Computed values

- KPb (I41/acd): r2SCAN electrons per atom (filled shells, K 3p) 6.0, band centre from the valence band top (filled shells, K 3p) -15.43 eV, electrons per atom (filled shells, Pb 6s) 1.7, band centre from the valence band top (filled shells, Pb 6s) -7.85 eV, electrons per atom (filled shells, Pb 6p) 2.9, band centre from the valence band top (filled shells, Pb 6p) -1.27 eV
- cupric tetrafluoroborate (C2/m): r2SCAN+U+rVV10 energy above hull 35 meV/atom, density 3.19 g/cm³
- hafnium titanate (I4₁/a): HSE06 computed band gap 4.97 eV; vs observed: HfTiO4 (orthorhombic, Pbcn): optical gap 3.42 eV (film, as deposited, indirect allowed transition, XPS Hf:Ti 0.48:0.52, optical absorption)
- AgB₃O₅ (Pna2₁): HSE06 computed least direct gap 4.63 eV, density 3.84 g/cm³, energy above competing phases 21 meV/atom
- TlIn5Se7 (P21/m): an independent-particle absorption spectrum (r2SCAN, shifted to r2SCAN+rVV10's gap) computed height of the onset of absorption above the band gap 0.61 eV
- ZnGeTe₂ (R3m): PBEsol0 computed band gap 2.05 eV
- Sr2ZnAg4Ga3 (P-4m2), on the lattice of Sr2MgAg4Ga3: r2SCAN reflectance at 589 nm 75.61 %, refractive index at 589 nm 1.214, extinction coefficient at 589 nm 3.873, refractive index at 193 nm 0.959, extinction coefficient at 193 nm 1.639
- Y₂Zr (I4/mmm): r2SCAN plasma frequency 2.14 eV, rms Fermi velocity 2.32 ×10⁵ m/s, resistivity times mean free path 26.9 ×10⁻¹⁶ Ω m², lowest plasma frequency 2.06 eV, highest plasma frequency 2.18 eV, resistivity times mean free path along best axis 26.0 ×10⁻¹⁶ Ω m²
- lacunar spinel GaV₄Se₈ (F4̄3m): B3LYP spin moment of V 1.82 μB
- BaRu₂O₆ (P3̄1m): r2SCAN shifted to the HSE06 gap refractive index at long wavelengths 2.50, electronic permittivity 6.25, refractive index at 589 nm 2.88, birefringence at long wavelengths 0.468, birefringence at 589 nm 0.731, onset of direct absorption at 1 per μm 2.36 eV
- SrCu₂Si₂ (I4/mmm): r2SCAN electrons per atom (filled shells, Cu 3d) 9.7, band centre from the Fermi level (filled shells, Cu 3d) -3.44 eV, electrons per atom (filled shells, Si 3p) 3.5, band centre from the Fermi level (filled shells, Si 3p) -2.89 eV
- Cs₂CoP₄O₁₂ (P2₁/c): r2SCAN+U mean Bader charge (Cs) 0.92 e, mean Bader charge (Co) 1.52 e, mean Bader charge (P) 3.85 e, mean Bader charge (O) -1.56 e
- Y₂Pd₅Cu₅ (Pmmm): r2SCAN permittivity at 633 nm (ε1) -7.8, permittivity at 633 nm (ε2) 23
- RbY₂AgS₄ (Cmcm): r2SCAN+rVV10 electron mass (along a) 0.37 m_e, electron mass (along b) 1.2 m_e, electron mass (along c) 7.0 m_e
- Cs2AgCrI6 (Fm-3m): r2SCAN+U+rVV10 energy above hull 25 meV/atom, density 5.19 g/cm³, formation energy with spin-orbit coupling -0.985 eV/atom
- CaCo₂B₂N(100) surface (I4/mmm), slab thickness = 6.9 Å: r2SCAN+rVV10 net moment 0.30 μB/atom